At the PBEsol + spin-orbit coupling level, Y4PtGa12 (space group Im-3m) shows a superconducting critical temperature T_c at μ* = 0.10 of 0.00 K and a superconducting critical temperature T_c at μ* = 0.16 of 0.00 K.
According to r²SCAN, WMo (space group Cmmm) has a superconducting critical temperature T_c at μ* = 0.10 of 0.28 K and a superconducting critical temperature T_c at μ* = 0.16 of 0.00 K.
According to r²SCAN, Hf2ZrN2 (space group R-3m) has a superconducting critical temperature T_c at μ* = 0.10 of 0.40 K and a superconducting critical temperature T_c at μ* = 0.16 of 0.00 K.
At the r²SCAN level, Ca4Ir7Sb6 (space group Im-3m) shows a superconducting critical temperature T_c at μ* = 0.10 of 0.52 K and a superconducting critical temperature T_c at μ* = 0.16 of 0.00 K.
According to r²SCAN, RhPtZn2 (space group Fm-3m) has a superconducting critical temperature T_c at μ* = 0.10 of 0.00 K and a superconducting critical temperature T_c at μ* = 0.16 of 0.00 K.
At the PBEsol + spin-orbit coupling level, Sc2AsTe (space group P6_3/mmc) shows a superconducting critical temperature T_c at μ* = 0.10 of 0.00 K and a superconducting critical temperature T_c at μ* = 0.16 of 0.00 K.